| formula | space group | case | method | remark | result |
|---|---|---|---|---|---|
| NbV$_2$Ir$_3$ | P4/mmm | - | DFT-r2SCAN | - | plasma frequency 5.96 eV; rms Fermi velocity 4.99 ×10⁵ m/s; resistivity times mean free path 7.71 ×10⁻¹⁶ Ω m²; lowest plasma frequency 4.85 eV; highest plasma frequency 6.44 eV; resistivity times mean free path along best axis 6.56 ×10⁻¹⁶ Ω m² |
| Bi$_2$In$_4$S$_9$ | P-3c1 | S antisite on the Bi site (S$_{\mathrm{Bi}}$) | r²SCAN with HSE06 band edges | - | zero phonon line (electron capture at charge 0) 1.23 eV; relaxation energy (electron capture at charge 0) 0.40 eV; emission peak if radiative (electron capture at charge 0) 0.83 eV; emission width at 300 K (electron capture at charge 0) 0.35 eV |
| Pd3Zn2Al | P-3m1 | - | DFT-r2SCAN | - | quadrupole coupling size (Al) 1.03 MHz; highest NQR line (Al) 0.310 MHz |
| PtGeSeS$_2$ | C2/m | - | r²SCAN and r²SCAN+rVV10 | - | static dielectric constant 8.3 |
| Co$_2$Pt$_2$Ni | Imm2 | under biaxial strain of -2.25% in the (001) plane, other dimensions fixed | DFT-PBEsol | - | density of states within about 0.2 eV of the Fermi level 1.108 states/eV per atom; spin polarisation near the Fermi level -49.97 %; largest spin moment on one atom 1.736 μB; mean in-plane stress, positive in tension -14.36 GPa |
| Pb(111)/MnP-structured PtSi(011) interface | - | - | r²SCAN+rVV10 | - | work of separation 1.32 J/m²; work of adhesion (at most twice the metal's surface energy) 0.93 J/m²; contact angle 0 degrees; spacing 2.14 Å |
| Na3Mn3CrS8 | R-3m | - | DFT-r2SCAN | - | quadrupole coupling size (Mn) 6.56 MHz; highest NQR line (Mn) 1.76 MHz; field gradient Vzz (Cr) 0.52 ×10²¹ V/m²; field gradient's asymmetry (Cr) 0.00; quadrupole coupling size (Cr) 1.88 MHz; highest NQR line (Cr) 0.941 MHz |
| Sb2STe2 | C2/m | - | vdW-DF2 | - | calculated band gap 0.22 eV |
| CuCl$_3$ | C2/m | - | rVV10 | not the ground state | largest spin moment on one atom 0.713 μB |
| ordered Zr$_{0.5}$Ti$_{0.5}$Au$_3$ | C2/m | Hf on the Zr site (Hf$_{\mathrm{Zr}}$), 1-in-4 replacement | DFT-r2SCAN | - | density of states within about 0.4 eV of the Fermi level 0.589 states/eV per atom |
| ordered Mg$_{0.5}$Zn$_{2.5}$Ga$_4$ | I-4 | - | DFT-r2SCAN | metallic, and in good metals electrons carry most of the heat | bulk over shear modulus 2.22; longitudinal sound speed 3.99 km/s; transverse sound speed 2.12 km/s; mean sound speed 2.37 km/s; Debye temperature 272 K; minimum lattice thermal conductivity 0.68 W/(m K) |
| Ga$_3$AlN$_3$As | Pm | - | HISS+SOC | - | volume 13.3 Å³/atom |